DFT results

We ran r²SCAN on Fe3Pd4 intermetallic [No. 139] and found that its shear modulus is 68 GPa and its Young modulus is 181 GPa. We ran r²SCAN+rVV10 on K2Ti2Se5 (potassium titanium selenide) [No. 15] and found that its electric field gradient (EFG) Vzz at potassium nuclei is 1.08 ×10²¹ V/m², its (Vxx − Vyy)/Vzz at the K site is 0.65, its K quadrupolar coupling constant CQ (absolute value) is 1.58 MHz, its highest K NQR frequency is 0.842 MHz, its electric field gradient (EFG) Vzz at titanium nuclei is 1.99 ×10²¹ V/m² and its (Vxx − Vyy)/Vzz at the Ti site is 0.42. When MgNi2P2 (magnesium nickel phosphide) [No. 139] is calculated with r²SCAN, the ωp is 5.07 eV, the Fermi-surface rms average of vF is 5.63 ×10⁵ m/s, the interconnect figure of merit ρλ is 11.1 ×10⁻¹⁶ Ω m², the minimum unscreened plasma frequency is 4.71 eV, the plasma frequency along the direction where it is highest is 5.74 eV and the resistivity–mean free path product along the best axis is 8.64 ×10⁻¹⁶ Ω m². We ran r²SCAN on Na2SrThO4 [P2/m] and found that its convex hull distance ΔE_hull is 48 meV/atom, its cohesive energy (E_coh) is 5.48 eV atom⁻¹, its crystallographic density Dx is 5.63 g/cc and its formation enthalpy with spin-orbit coupling is -2.826 eV atom⁻¹. We ran r²SCAN on a random alloy of Sc0.75Cr0.25N [Fm-3m] and found that its average magnitude of the local Cr spin moment (atomic spheres) is 2.38 μ_B. When Zn2TeSe [P3m1] (at 300 K) is calculated with r²SCAN+rVV10, the phonon frequency below which 50% of the heat is carried for a grain size of 100 nm is 56 cm-1 and the phonon frequency below which 90% of the heat is carried for a grain size of 100 nm is 99 cm-1. When PbHg4Te5 (lead mercury telluride) [No. 44] is calculated with MACE-MPA-0 (machine-learned potential) (remark: without LO-TO splitting), the highest Γ-point phonon frequency is 122 cm-1. We ran r²SCAN on Pb2Nb2O3(SeO3)4 [No. 15] and found that its electron density-of-states effective mass is 10 m₀, its conduction band effective density of states Nc at 300 K is 8.2e+20 cm⁻³, its energy difference between the first and second conduction bands is 0.00 eV, its hole effective mass mp* is 5.9 m₀, its valence-band density-of-states effective mass is 9.1 m₀ and its Nv at 300 K is 6.8e+20 cm⁻³.